First-principles data

[r2SCAN+rVV10] C13H11NO3S [P-1, #2]: volume of the conventional unit cell = 566.7 Å³, number of atoms in the cell = 58, volume per atom = 9.770 Å³
[PBE+U] Ba5Ni2O14V3 [P-3m1, #164]: cell volume V = 359.8 Å³, number of atoms in the cell = 24, volume per atom = 14.99 Å³
[GGA-PBE] 2H-BaMnO3 [P6_3/mmc, #194]: unit cell volume (Z = 2) = 138.1 Å³, volume per atom = 13.81 Å³
[TM] BBi2Pd6 [Fm-3m, #225]: cell volume V = 583.1 Å³, number of formula units Z = 4
[HSE06 hybrid DFT] TaTeSe3 [Ama2]: volume of the unit cell = 484.3 Å³, number of formula units Z = 4, volume per atom = 24.21 Å³
[GGA-PBE] MoPb2 [P6222]: unit-cell volume = 204.1 Å³, number of formula units Z = 3, volume per atom = 22.67 Å³
[r2SCAN meta-GGA] 4H-BaGeO3 [P6_3/mmc, #194]: cell volume = 255.8 Å³, number of formula units Z = 4
[r2SCAN meta-GGA] MnP-type AsRu: unit cell volume = 121.7 Å³, number of atoms in the cell = 8, volume per atom = 15.22 Å³
[GGA-PBE] Rb2PtSb2 [Cmcm]: unit cell volume = 748.8 Å³, number of atoms in the cell = 20
[GGA-PBE] Ge3N4 [I-43d, #220]: conventional cell volume (28 atoms) = 325.6 Å³
[SevenNet-0 (machine-learned potential)] O2Ti [P4_2/nmc, #137]: cell volume V = 60.81 Å³, number of atoms in the cell = 6, volume per atom = 10.14 Å³
[r2SCAN meta-GGA] Al8BaCu4 [I4/mmm, #139]: unit-cell volume = 416.8 Å³, number of atoms in the cell = 26, volume per atom = 16.03 Å³
[r2SCAN+rVV10] P4PtSi2 [P-3, #147]: unit cell volume (56 atoms) = 1040 Å³
[r2SCAN meta-GGA] IrOsTa [P6_3/mmc, #194]: cell volume (18 atoms) = 275.9 Å³
[r2SCAN+rVV10] AuKTe2 [P4/mbm, #127]: cell volume = 261.4 Å³, number of formula units Z = 2
[PBE+U] Fe3Li4O8W [R-3m, #166]: unit cell volume (hexagonal axes) = 481.9 Å³, number of formula units Z = 3